KScF4 (space group C2/m) by r²SCAN => mean Bader basin volume (K) 20.5 Å³, mean Bader basin volume (Sc) 8.1 Å³, mean Bader basin volume (F) 16.9 Å³
monoclinic PdAsO$_{4}$ (space group No. 15) by r²SCAN => mean Bader basin volume (Pd) 17.3 Å³, mean Bader basin volume (As) 7.7 Å³, mean Bader basin volume (O) 15.8 Å³
monoclinic LiLaNpO$_{5}$ (space group No. 15) by r2SCAN+U => mean Bader basin volume (Li) 3.1 Å³, mean Bader basin volume (La) 20.2 Å³, mean Bader basin volume (Np) 14.0 Å³, mean Bader basin volume (O) 16.1 Å³
tetragonal BaLa$_{2}$CoS$_{5}$ (space group No. 140) by r²SCAN => mean Bader basin volume (Ba) 26.5 Å³, mean Bader basin volume (La) 20.3 Å³, mean Bader basin volume (Co) 12.5 Å³, mean Bader basin volume (S) 27.4 Å³
monoclinic Zr$_{2}$Ti$_{3}$Sn$_{4}$ (space group No. 14) by r²SCAN => mean Bader basin volume (Zr) 17.4 Å³, mean Bader basin volume (Ti) 12.5 Å³, mean Bader basin volume (Sn) 28.3 Å³
HfTiMnIr (space group F-43m) by r²SCAN => mean Bader basin volume (Hf) 12.4 Å³, mean Bader basin volume (Ti) 9.5 Å³, mean Bader basin volume (Mn) 14.8 Å³, mean Bader basin volume (Ir) 24.3 Å³
BaAuO2 (space group P63/mmc) by r²SCAN => mean Bader basin volume (Ba) 25.8 Å³, mean Bader basin volume (Au) 34.8 Å³, mean Bader basin volume (O) 16.4 Å³
triclinic C$_{13}$H$_{7}$ClF$_{3}$NO$_{2}$S (space group No. 2) by r2SCAN+rVV10 => mean Bader basin volume (F) 15.2 Å³
monoclinic C$_{3}$H$_{13}$CaO$_{11}$P (space group No. 4) by r2SCAN+rVV10 => mean Bader basin volume (Ca) 11.8 Å³, mean Bader basin volume (H) 2.8 Å³, mean Bader basin volume (C) 5.9 Å³, mean Bader basin volume (P) 3.0 Å³, mean Bader basin volume (O) 17.2 Å³
orthorhombic V$_{3}$Rh$_{4}$Pt (space group No. 51) by r²SCAN => mean Bader basin volume (V) 9.8 Å³, mean Bader basin volume (Rh) 15.9 Å³, mean Bader basin volume (Pt) 16.7 Å³
orthorhombic Co$_{5}$Cu (space group No. 38) by r²SCAN => mean Bader basin volume (Co) 10.8 Å³, mean Bader basin volume (Cu) 10.9 Å³
Ba2Pd (space group R3m) by r2SCAN+rVV10 => mean Bader basin volume (Ba) 45.9 Å³, mean Bader basin volume (Pd) 42.8 Å³
Ba3Pt3Zn (space group C2/m) by r²SCAN => mean Bader basin volume (Ba) 26.9 Å³, mean Bader basin volume (Pt) 31.3 Å³, mean Bader basin volume (Zn) 16.2 Å³
K5Li2NdF10 (space group Pnma) by r²SCAN => mean Bader basin volume (K) 18.6 Å³, mean Bader basin volume (Li) 2.8 Å³, mean Bader basin volume (Nd) 15.6 Å³, mean Bader basin volume (F) 15.9 Å³
PdV4S8 (space group I-4m2) by r²SCAN => mean Bader basin volume (Pd) 18.0 Å³, mean Bader basin volume (V) 9.2 Å³, mean Bader basin volume (S) 21.9 Å³
TlEu2S3 (space group P-3m1) by r2SCAN+rVV10 => mean Bader basin volume (Tl) 30.5 Å³, mean Bader basin volume (Eu) 18.7 Å³, mean Bader basin volume (S) 30.4 Å³
tetragonal CeMnPuO$_{6}$ (space group No. 102) by r2SCAN+U => mean Bader basin volume (Ce) 16.0 Å³, mean Bader basin volume (Mn) 8.3 Å³, mean Bader basin volume (Pu) 15.3 Å³, mean Bader basin volume (O) 14.3 Å³
monoclinic Sb$_{3}$Br$_{2}$F$_{16}$ (space group No. 15) by r2SCAN+rVV10 => mean Bader basin volume (Sb) 8.4 Å³, mean Bader basin volume (Br) 27.7 Å³, mean Bader basin volume (F) 15.7 Å³
monoclinic Y$_{6}$IrTe$_{5}$ (space group No. 12) by r2SCAN+rVV10 => mean Bader basin volume (Y) 16.9 Å³, mean Bader basin volume (Ir) 39.4 Å³, mean Bader basin volume (Te) 41.8 Å³
tetragonal HfMnPt$_{6}$ (space group No. 123) by r²SCAN => mean Bader basin volume (Hf) 11.1 Å³, mean Bader basin volume (Mn) 9.9 Å³, mean Bader basin volume (Pt) 17.2 Å³
monoclinic Pt$_{8}$Zn$_{2}$Ga (space group No. 12) by r²SCAN => mean Bader basin volume (Pt) 16.7 Å³, mean Bader basin volume (Zn) 9.9 Å³, mean Bader basin volume (Ga) 10.4 Å³
monoclinic C$_{5}$H$_{9}$N$_{5}$S (space group No. 14) by r2SCAN+rVV10 => mean Bader basin volume (C) 7.3 Å³, mean Bader basin volume (H) 4.1 Å³, mean Bader basin volume (N) 15.6 Å³, mean Bader basin volume (S) 23.5 Å³
NbFeRuZn (space group I-4m2) by r²SCAN => mean Bader basin volume (Nb) 13.6 Å³, mean Bader basin volume (Fe) 12.8 Å³, mean Bader basin volume (Ru) 18.1 Å³, mean Bader basin volume (Zn) 12.2 Å³
tetragonal LaFeNiP$_{2}$ (space group No. 119) by r²SCAN => mean Bader basin volume (La) 21.1 Å³, mean Bader basin volume (Fe) 11.2 Å³, mean Bader basin volume (Ni) 11.8 Å³, mean Bader basin volume (P) 19.2 Å³